{"compound": "Zn6PdCa2", "space_group": "P-3m1", "method": "r2SCAN meta-GGA", "reflectance (450 nm) [%]": 71, "reflectance (550 nm) [%]": 78, "reflectance (633 nm) [%]": 78, "reflectance (650 nm) [%]": 78}
{"compound": "BaAl2Sb2O7", "space_group": "R32", "method": "r2SCAN meta-GGA", "electrons per atom (filled shells, Sb 5p)": 1.6, "band centre from the valence band top (filled shells, Sb 5p) [eV]": -3.05, "electrons per atom (filled shells, O 2p)": 5.2, "band centre from the valence band top (filled shells, O 2p) [eV]": -2.48}
{"compound": "La3Sb2S", "space_group": "P-3m1", "method": "MACE-MPA-0 (machine-learned potential)", "shear modulus (Hill average) [GPa]": 30.80, "Young's modulus (Hill average) [GPa]": 77.97, "elastic constant C11 [GPa]": 91.90, "elastic constant C12 [GPa]": 32.37, "elastic constant C13 [GPa]": 42.08, "elastic constant C33 [GPa]": 82.13}
{"compound": "SrInGa3", "space_group": "Cmcm", "method": "r2SCAN meta-GGA", "reflectance (450 nm) [%]": 57, "reflectance (550 nm) [%]": 61, "reflectance (633 nm) [%]": 60, "reflectance (650 nm) [%]": 59}
{"compound": "Zr3Y4O12", "space_group": "P-1", "system": "Hf-for-Zr substitution (Hf_Zr) (site 2 of 2), 1 of 6 replaced", "method": "r2SCAN+rVV10", "theoretical widest gap near the Fermi level [eV]": 4.753, "theoretical gap between filled and empty levels [eV]": 4.753}
{"compound": "Sr3BaF8", "space_group": "Pm-3m", "system": "F self-interstitial (F_i), optimal growth conditions for forming the defect", "method": "r2SCAN with HSE06 band edges", "formation energy with Fermi level at valence band top (charge +1) [eV]": 1.09, "formation energy with Fermi level at valence band top (charge 0) [eV]": 1.45, "formation energy with Fermi level at valence band top (charge -1) [eV]": 3.11}
{"compound": "ScHf2Mg2", "space_group": "I4/mmm", "system": "same cell size and shape as Mg2Hf2Ti", "method": "r2SCAN meta-GGA", "density of states within about 0.2 eV of the Fermi level [states/eV per atom]": 0.982}
{"compound": "hydrogenated amorphous silicon, with 10% H", "system": "H vacancy, mean over sites", "method": "HSE06 hybrid DFT", "remark": "this method missed its lab check in oxides; a learned potential made the glass; only 1 of 6 sites gave a value", "vertical level above valence band (charge -1 to 0) [eV]": 0.62, "vertical level below conduction band (charge -1 to 0) [eV]": 0.93}